crystal, space group, functional, remark, undoped conductivity over relaxation time (300 K) [×10¹⁸ per Ω m s], undoped conductivity over relaxation time (600 K) [×10¹⁸ per Ω m s], undoped conductivity over relaxation time (900 K) [×10¹⁸ per Ω m s]
AgScTe2, P-3m1, r2SCAN + spin-orbit coupling, "The undoped crystal's own electrons and holes change the coefficient by 10 μV/K or more up to 10¹⁸ per cm³ at 300 K, up to 10¹⁹ at 600 K and up to 10²⁰ at 900 K, and the second set's often at heavier doping and lower temperature too. Those values hang on the gap, and on giving electrons and holes the same relaxation time. r2SCAN usually makes a gap too narrow. HSE06 gives these bands a gap of 0.52 eV", 0.10, 1.1, 3.1